Computed values

DFT (PBE) gives InGaAsSb (space group R3m) a volume of the conventional unit cell (hexagonal axes) of 357.7 Å³, a number of formula units Z of 3 and a volume per atom of 29.81 Å³.

DFT (PBEsol) predicts that Ta3Pd (space group Cmcm) has a volume of the unit cell of 269.6 Å³ and a number of formula units Z of 4.

r²SCAN+rVV10 gives InZn (space group R$\bar{3}$m) a volume of the unit cell (hexagonal axes) of 120.5 Å³ and a number of formula units Z of 3.

DFT (r2SCAN) gives Sr$_{3}$SiCl$_{2}$ (space group Immm) a volume of the conventional unit cell of 376.0 Å³ and a number of atoms in the cell of 12.

r²SCAN+U predicts that Ge$_{2}$O$_{7}$S (space group P1) has a unit cell volume (Z = 1) of 125.7 Å³.

PBE+U predicts that Ni$_{6}$AgErO$_{8}$ (space group R$\bar{3}$) has a unit-cell volume (hexagonal axes, Z = 3) of 549.6 Å³ and a volume per atom of 11.45 Å³.

DFT (r2SCAN) gives ZnCo$_{2}$HfY (space group Imm2) a unit cell volume (Z = 2) of 167.5 Å³ and a volume per atom of 16.75 Å³.

DFT (PBEsol) predicts that Al3BAs2P2 (space group Cm) has a unit cell volume of 308.3 Å³ and a number of atoms in the cell of 16.

DFT (r2SCAN) predicts that Ra2Mn2OSe2F2 (space group I4/mmm) has a cell volume of 377.6 Å³ and a number of atoms in the cell of 18.

DFT (PBEsol) predicts that VHfN$_{2}$ (space group P4/mmm) has a unit cell volume (4 atoms) of 40.48 Å³.

r²SCAN+rVV10 gives C$_{14}$H$_{7}$Cl$_{2}$FN$_{2}$O$_{3}$ (space group P$\bar{1}$) a unit cell volume of 645.0 Å³ and a number of formula units Z of 2.

DFT (PBEsol) predicts that hexagonal La$_{2}$O$_{3}$ has a volume of the unit cell of 79.70 Å³, a number of formula units Z of 1 and a volume per atom of 15.94 Å³.

DFT (PBEsol) gives Zn$_{2}$AsI (space group R$\bar{3}$m) a volume of the unit cell (hexagonal axes, 12 atoms) of 258.9 Å³.

N12 predicts that MgGe$_{2}$O$_{5}$ (space group C2/c) has a cell volume of 353.9 Å³ and a number of formula units Z of 4.

PBE+D3 predicts that ErAu (space group Pm-3m) has a conventional cell volume of 43.72 Å³ and a number of formula units Z of 1.

DFT (PBEsol) predicts that ordered Zr$_{0.5}$Ti$_{0.5}$O$_{2}$ (space group I$\bar{4}$m2) has a unit-cell volume (12 atoms) of 152.6 Å³.

hybrid DFT (HSE06) gives Mg$_{6}$SbPN$_{2}$ (space group P4/mmm) a volume of the conventional unit cell of 153.1 Å³ and a number of formula units Z of 1.

PBE+U predicts that Ti$_{2}$NiFe$_{3}$O$_{8}$ (space group C2/c) has a unit-cell volume (56 atoms) of 637.3 Å³.

r²SCAN+rVV10 gives K2Zn(NH2)4 (space group P-1) a unit cell volume (Z = 2) of 322.5 Å³.

DFT (PBE) predicts that elpasolite-type InAgCs$_{2}$F$_{6}$ has a volume of the unit cell (Z = 4) of 785.0 Å³.

DFT (r2SCAN) predicts that AgCuSb$_{2}$S$_{4}$ (space group Pmn2$_{1}$) has a unit cell volume of 357.8 Å³ and a number of atoms in the cell of 16.

DFT (r2SCAN) gives Au$_{4}$W (space group I4/m) a unit-cell volume (Z = 2) of 169.9 Å³ and a volume per atom of 16.99 Å³.

PET-OMat-S (machine-learned potential) predicts that LuAuPd4 (space group F-43m) has a cell volume V (24 atoms) of 418.0 Å³ and a volume per atom of 17.42 Å³.

r²SCAN+D3(BJ) predicts that SnLi$_{6}$Si$_{2}$F$_{18}$ (space group P3) has a cell volume V of 270.3 Å³ and a number of formula units Z of 1.